Calculations on Mg2VO3(010) surface (#71) (on: anion) with r²SCAN+U yield an adsorption energy of H on an anion of 1.68 eV.

With r²SCAN+U, we obtain for orthorhombic perovskite CaMnO3(100) surface (on: anion) an adsorption energy of H on an anion of -2.07 eV.